Computed values

Compound, Symmetry, Method, Result
MnAl6, Cmcm, r2SCAN meta-GGA, average vibrational frequency of the manganese atoms 242 1/cm; average vibrational frequency of the aluminum atoms 250 1/cm
ZrGeO4, I41/a, r2SCAN meta-GGA, average vibrational frequency of the zirconium atoms 230 1/cm; average vibrational frequency of the germanium atoms 292 1/cm; average vibrational frequency of the oxygen atoms 492 1/cm